DFT (r2SCAN) predicts that tetragonal ScHf₂Al₉ (space group P4/mmm) has a free-carrier plasma frequency of 6.04 eV, a root-mean-square Fermi velocity of 8.52 ×10⁵ m/s, a figure of merit ρ_0λ of 12.5 ×10⁻¹⁶ Ω m², a minimum plasma frequency of 5.96 eV, a plasma frequency along the direction where it is highest of 6.08 eV and a figure of merit ρλ along the optimal transport axis of 12.0 ×10⁻¹⁶ Ω m². DFT (r2SCAN) gives SrCu2AlSi (space group Imm2) a free-carrier plasma frequency of 5.04 eV, a root-mean-square Fermi velocity of 6.94 ×10⁵ m/s, a figure of merit ρ_0λ of 14.4 ×10⁻¹⁶ Ω m², a minimum plasma frequency of 4.38 eV, a plasma frequency along the direction where it is highest of 5.80 eV and a figure of merit ρλ along the optimal transport axis of 12.9 ×10⁻¹⁶ Ω m². DFT (r2SCAN) predicts that cubic MoMnFe₄ (space group F-43m) has a free-carrier plasma frequency of 3.57 eV, a root-mean-square Fermi velocity of 3.01 ×10⁵ m/s, a figure of merit ρ_0λ of 12.1 ×10⁻¹⁶ Ω m² and a current spin polarization of -3 %. DFT (r2SCAN) gives GdCuPb (space group P63mc) a free-carrier plasma frequency of 1.66 eV, a root-mean-square Fermi velocity of 4.68 ×10⁵ m/s, a figure of merit ρ_0λ of 98.1 ×10⁻¹⁶ Ω m², a minimum plasma frequency of 1.28 eV, a plasma frequency along the direction where it is highest of 1.83 eV and a figure of merit ρλ along the optimal transport axis of 87.6 ×10⁻¹⁶ Ω m². DFT (r2SCAN) predicts that tetragonal Ba₂Au₇As (space group P-4m2) has a free-carrier plasma frequency of 2.69 eV, a root-mean-square Fermi velocity of 5.23 ×10⁵ m/s, a figure of merit ρ_0λ of 37.8 ×10⁻¹⁶ Ω m², a minimum plasma frequency of 2.05 eV, a plasma frequency along the direction where it is highest of 2.96 eV and a figure of merit ρλ along the optimal transport axis of 32.6 ×10⁻¹⁶ Ω m². DFT (r2SCAN) gives Y4CO3 (space group P2/c) a free-carrier plasma frequency of 4.81 eV, a root-mean-square Fermi velocity of 7.06 ×10⁵ m/s, a figure of merit ρ_0λ of 15.8 ×10⁻¹⁶ Ω m², a minimum plasma frequency of 4.25 eV, a plasma frequency along the direction where it is highest of 5.23 eV and a figure of merit ρλ along the optimal transport axis of 13.9 ×10⁻¹⁶ Ω m². DFT (r2SCAN) gives SrRh3Si2 (space group Imma) a free-carrier plasma frequency of 4.08 eV, a root-mean-square Fermi velocity of 5.61 ×10⁵ m/s, a figure of merit ρ_0λ of 17.7 ×10⁻¹⁶ Ω m², a minimum plasma frequency of 2.11 eV, a plasma frequency along the direction where it is highest of 6.27 eV and a figure of merit ρλ along the optimal transport axis of 8.01 ×10⁻¹⁶ Ω m². DFT (r2SCAN) predicts that orthorhombic TbRuSi (space group Pnma) has a free-carrier plasma frequency of 2.86 eV, a root-mean-square Fermi velocity of 2.69 ×10⁵ m/s, a figure of merit ρ_0λ of 18.0 ×10⁻¹⁶ Ω m², a minimum plasma frequency of 2.01 eV, a plasma frequency along the direction where it is highest of 3.41 eV and a figure of merit ρλ along the optimal transport axis of 13.8 ×10⁻¹⁶ Ω m². DFT (r2SCAN) predicts that tetragonal CaAgIn₆ (space group P4/mmm) has a free-carrier plasma frequency of 5.04 eV, a root-mean-square Fermi velocity of 8.77 ×10⁵ m/s, a figure of merit ρ_0λ of 18.2 ×10⁻¹⁶ Ω m², a minimum plasma frequency of 4.61 eV, a plasma frequency along the direction where it is highest of 5.24 eV and a figure of merit ρλ along the optimal transport axis of 17.3 ×10⁻¹⁶ Ω m². DFT (r2SCAN) predicts that tetragonal TaIr₃In₂ (space group P4/mmm) has a free-carrier plasma frequency of 5.78 eV, a root-mean-square Fermi velocity of 6.21 ×10⁵ m/s, a figure of merit ρ_0λ of 10.2 ×10⁻¹⁶ Ω m², a minimum plasma frequency of 5.54 eV, a plasma frequency along the direction where it is highest of 6.24 eV and a figure of merit ρλ along the optimal transport axis of 10.1 ×10⁻¹⁶ Ω m². DFT (r2SCAN) predicts that rhombohedral Sc₃Hf₅N₈ (space group R-3m) has a free-carrier plasma frequency of 6.73 eV, a root-mean-square Fermi velocity of 9.08 ×10⁵ m/s, a figure of merit ρ_0λ of 10.3 ×10⁻¹⁶ Ω m², a minimum plasma frequency of 6.62 eV, a plasma frequency along the direction where it is highest of 6.79 eV and a figure of merit ρλ along the optimal transport axis of 10.1 ×10⁻¹⁶ Ω m². r2SCAN+rVV10 gives Cu2MgSbSe4 (space group I-42m) a free-carrier plasma frequency of 1.81 eV, a root-mean-square Fermi velocity of 2.60 ×10⁵ m/s, a figure of merit ρ_0λ of 40.8 ×10⁻¹⁶ Ω m², a minimum plasma frequency of 1.24 eV, a plasma frequency along the direction where it is highest of 2.04 eV and a figure of merit ρλ along the optimal transport axis of 33.2 ×10⁻¹⁶ Ω m².